Calculated properties

With PET-OMat-S (machine-learned potential), we obtain for Ge2Sn7C [R3m, No. 160] a polycrystalline shear modulus in the Voigt-Reuss-Hill approximation of 19.53 GPa, an isotropic Young's modulus in the Voigt–Reuss–Hill (VRH) scheme of 50.87 GPa, a stiffness matrix element C11 of 67.50 GPa, a stiffness matrix element C12 of 30.59 GPa, a stiffness matrix element C13 of 25.66 GPa and a stiffness matrix element C33 of 88.90 GPa.